1. Ti3Sn [Pm-3m]: HSEsol unit-cell volume (Z = 1) 69.31 Å³
2. NaB2O2N [Fmm2]: r²SCAN+rVV10 unit-cell volume 239.0 Å³, number of formula units Z 4
3. Ti3TaCd2C2 [P3m1, No. 156]: HISS+SOC unit-cell volume 118.6 Å³, number of atoms in the cell 8
4. β-Ga2Se3 [Cc]: LDA unit-cell volume 473.2 Å³, number of formula units Z 4
5. YVNi2Sn2 [R3m]: MACE-MPA-0 (machine-learned potential) unit-cell volume (hexagonal axes, Z = 3) 350.7 Å³
6. CoSn4 [Ccce]: SevenNet-l3i5 (machine-learned potential) unit-cell volume (Z = 4) 454.5 Å³
7. Ta3NbC4 [Cmmm, No. 65]: PET-MAD-S 1.6 (machine-learned potential) unit-cell volume 178.2 Å³, number of formula units Z 2, volume per atom 11.14 Å³
8. K2MgZnF6 [Fm-3m]: PBEsol unit-cell volume 518.5 Å³, number of atoms in the cell 40
9. ZrTiI8 [C2, No. 5]: SevenNet-l3i5+D3(BJ) (machine-learned potential) unit-cell volume 749.9 Å³, number of formula units Z 2
10. LaO2 [P-1, No. 2]: PBEsol unit-cell volume (9 atoms) 142.2 Å³
11. TiCr2Te5S [Cm]: rVV10 unit-cell volume 467.5 Å³, number of formula units Z 2, volume per atom 25.97 Å³
12. ScVPd2Sn2 [I-42d]: r²SCAN unit-cell volume 477.6 Å³, number of formula units Z 4, volume per atom 19.90 Å³
13. YAl3O6 [Cm, No. 8]: MACE-MPA-0 (machine-learned potential) unit-cell volume (20 atoms) 227.0 Å³
14. Pt7Sn [Fm-3m, No. 225]: PBEsol unit-cell volume (Z = 4) 497.5 Å³
15. Fe3Ni3Sb4 [C2/m]: r²SCAN+rVV10 unit-cell volume (160 atoms) 2640 Å³
16. InGaAs2 [Cm]: LDA unit-cell volume 199.4 Å³, number of formula units Z 2